Simulation summary

rhombohedral Pb<sub>4</sub>SSe<sub>2</sub>Te [R3m] by optB88-vdW (remark: doubtful) -> harmonic average of the effective mass of holes over crystal directions 0.134 mₑ
tetragonal CO<sub>2</sub> [P4<sub>2</sub>/mnm], at a pressure of 1 GPa by r²SCAN+rVV10 (remark: doubtful) -> harmonic average of the effective mass of holes over crystal directions 2.360 mₑ
tetragonal MgSnN<sub>2</sub> [I4<sub>1</sub>/amd] by LAK -> harmonic average of the effective mass of holes over crystal directions 0.900 mₑ
monoclinic ZnSiPSb [Cc] by PBEsol -> harmonic average of the effective mass of holes over crystal directions 0.177 mₑ, G<sub>Hill</sub> 41.67 GPa, polycrystalline Young's modulus (Hill) 104.8 GPa, Poisson's ratio (Hill) 0.258, longitudinal sound velocity v<sub>l</sub> (polycrystalline) 5.302 km s⁻¹
CsRbBa2P2 [P-4m2] by PBEsol -> harmonic average of the effective mass of holes over crystal directions 0.930 mₑ, G<sub>Hill</sub> 7.48 GPa, polycrystalline Young's modulus (Hill) 20.28 GPa, elastic stiffness coefficient c<sub>11</sub> 33.50 GPa, elastic stiffness coefficient c<sub>12</sub> 23.50 GPa
orthorhombic Hf<sub>2</sub>N<sub>2</sub>Se [Immm] by r²SCAN+D3(BJ) -> harmonic average of the effective mass of holes over crystal directions 0.389 mₑ, relative energy E<sub>rel</sub> (reference: P63/mmc structure) 58.74 meV per atom
orthorhombic Cd<sub>3</sub>PbTe<sub>4</sub> [Pmm2] by r2SCAN -> harmonic average of the effective mass of holes over crystal directions 0.758 mₑ
MgCdZn4S6 [P3m1] by PBEsol -> harmonic average of the effective mass of holes over crystal directions 0.568 mₑ, G<sub>Hill</sub> 26.25 GPa, polycrystalline Young's modulus (Hill) 70.01 GPa, elastic stiffness coefficient c<sub>11</sub> 105.8 GPa, elastic stiffness coefficient c<sub>12</sub> 53.58 GPa
LiSr2AuO4 [P4/mmm] by WC -> harmonic average of the effective mass of holes over crystal directions 1.286 mₑ
orthorhombic TlAuSe [Cmcm], in the unit cell of KAuSe by LDA (remark: doubtful: it relaxed to a cell whose proportions differ from the given one's by over 8%) -> harmonic average of the effective mass of holes over crystal directions 0.612 mₑ
γ-Si<sub>3</sub>N<sub>4</sub> [Fd-3m], +1.6% strain along the [110] axis, no transverse cell relaxation by r2SCAN -> harmonic average of the effective mass of holes over crystal directions 0.737 mₑ, E<sub>strained</sub> − E<sub>unstrained</sub> 4.559 meV per atom, axial stress under uniaxial loading (tensile positive) 11.34 GPa
trigonal BiSeBr [P3m1] by HLE17 -> harmonic average of the effective mass of holes over crystal directions 1.463 mₑ
orthorhombic BaSr<sub>2</sub>SiO<sub>5</sub> [Fmmm] by optB88-vdW (remark: doubtful) -> harmonic average of the effective mass of holes over crystal directions 1.110 mₑ
MgCuAgI4 [Ama2] by r2SCAN -> harmonic average of the effective mass of holes over crystal directions 1.041 mₑ, energy difference ΔE with respect to the I-4 ordered configuration 7.660 meV per atom
cubic Ca<sub>6</sub>GeO<sub>8</sub> [Fm-3m] by r²SCAN+D3(BJ)-ATM -> harmonic average of the effective mass of holes over crystal directions 1.482 mₑ
triclinic RaI<sub>4</sub> [P-1] by OFR2 -> harmonic average of the effective mass of holes over crystal directions 1.077 mₑ
monoclinic BaPbPtO<sub>3</sub> [C2/m] by r2SCAN -> harmonic average of the effective mass of holes over crystal directions 1.633 mₑ, Γ-point frequency of the computational cell's topmost phonon branch 574.1 cm^-1
monoclinic Mg<sub>2</sub>SnO<sub>4</sub> [C2/m], +1.5% uniaxial strain parallel to [100] by LDA -> harmonic average of the effective mass of holes over crystal directions 2.259 mₑ
monoclinic CaOF [C2/m], biaxial ε<sub>∥</sub> = +3.6%, (001) plane by r²SCAN+rVV10 (remark: doubtful) -> harmonic average of the effective mass of holes over crystal directions 7.563 mₑ
tetragonal Rb<sub>3</sub>AlF<sub>6</sub> [I4/m] by HSE06 (remark: doubtful) -> harmonic average of the effective mass of holes over crystal directions 8.527 mₑ
tetragonal Al<sub>2</sub>CO [P-4m2] by TASK -> harmonic average of the effective mass of holes over crystal directions 0.705 mₑ
rhombohedral BaBi<sub>2</sub>B<sub>2</sub>O<sub>7</sub> [R32] by vdW-DF3-opt1 -> harmonic average of the effective mass of holes over crystal directions 1.355 mₑ
orthorhombic SiO<sub>2</sub> [Ama2] by PBEsol -> harmonic average of the effective mass of holes over crystal directions 4.973 mₑ
orthorhombic Cu<sub>2</sub>In<sub>3</sub>Ga<sub>3</sub>P<sub>4</sub>S<sub>4</sub> [I222] by r2SCAN -> harmonic average of the effective mass of holes over crystal directions 0.360 mₑ, energy relative to the composition-weighted average of CuIn<sub>3</sub>P<sub>2</sub>S<sub>2</sub> and CuGa<sub>3</sub>P<sub>2</sub>S<sub>2</sub> in their P-4m2 forms 7.652 meV per atom